{"formula": "cubic AuZn(100)/hexagonal BaAgP(10-10) stack, lattice match 2", "xc": "r2SCAN+rVV10", "shortest film–substrate distance [Å]": 2.53, "potential step due to the interface dipole [eV]": 0.629}
{"formula": "Sr2SbBr", "sg": "R-3m", "xc": "PBEsol", "bulk modulus B [GPa]": 25}
{"formula": "YSiTe3", "sg": "No. 162", "case": "at 300 K", "xc": "r2SCAN+rVV10", "median free path of the heat carriers [nm]": 55, "median group velocity of heat-carrying phonons [km/s]": 1.7, "median lifetime of heat-carrying phonons [ps]": 25}
{"formula": "barium manganese arsenide", "sg": "No. 139", "xc": "MS2", "E_form [eV atom⁻¹]": -0.80}